According to PBEsol, ordered Cs<sub>0.5</sub>Rb<sub>0.5</sub>W<sub>2</sub>O<sub>6</sub> (F-43m, No. 216) has a volume of the unit cell of 1102 Å³ and a number of atoms in the cell of 72.
At the MACE-MPA-0 (machine-learned potential) level, Ag6AlSb (Pmm2) shows a conventional cell volume of 149.2 Å³, a number of formula units Z of 1 and a volume per atom of 18.65 Å³.
At the PBE+D3(BJ) level, Cs (Im-3m) shows a unit cell volume of 219.9 Å³ and a number of atoms in the cell of 2.
At the PBEsol level, ScAuGe (F-43m) shows a unit cell volume (12 atoms) of 238.3 Å³ and a volume per atom of 19.86 Å³.
According to r2SCAN, MgAl<sub>2</sub>HfO<sub>6</sub> (R3, No. 146) has a unit cell volume (hexagonal axes) of 289.8 Å³ and a number of atoms in the cell of 30.
According to PBE, Li2CdPb (Fm-3m) has a unit cell volume (16 atoms) of 319.1 Å³.
At the PET-OMAD-S (machine-learned potential) level, Ti4NiRh (P4/mmm) shows a unit cell volume (Z = 1) of 86.77 Å³.
According to r2SCAN, Hf3VC3N (I4132) has a unit cell volume (64 atoms) of 737.3 Å³.
At the r²SCAN+D3(BJ) level, anti-K2NiF4-type Ca<sub>4</sub>Bi<sub>2</sub>O shows a volume of the unit cell (14 atoms) of 364.4 Å³ and a volume per atom of 26.03 Å³.
According to PBEsol, Ti<sub>3</sub>RuPt<sub>2</sub>Fe<sub>3</sub>Al<sub>3</sub> (Imm2, No. 44) has a unit-cell volume (24 atoms) of 315.7 Å³.
At the MACE-MPA-0 (machine-learned potential) level, Pb<sub>4</sub>ZnS<sub>4</sub>Se (R3m, No. 160) shows a cell volume (hexagonal axes, 30 atoms) of 998.2 Å³ and a volume per atom of 33.27 Å³.
According to LDA, ordered Pb<sub>2</sub>CdSe<sub>1.5</sub>Te<sub>1.5</sub> (Cm, No. 8) has a conventional cell volume (24 atoms) of 664.8 Å³.
At the r2SCAN level, Nd2Fe17N3 (R-3m) shows a unit cell volume (hexagonal axes) of 842.8 Å³, a number of formula units Z of 3 and a volume per atom of 12.77 Å³.
According to LAK, Ag3PO4 (P-43n) has a unit cell volume of 228.5 Å³ and a number of atoms in the cell of 16.
At the r2SCAN level, RbCsZnO<sub>2</sub> (I4mm, No. 107) shows a cell volume V (Z = 2) of 250.4 Å³.
According to r2SCAN, HfTi<sub>2</sub>AlB<sub>8</sub> (P6/mmm, No. 191) has a unit-cell volume of 106.4 Å³, a number of formula units Z of 1 and a volume per atom of 8.870 Å³.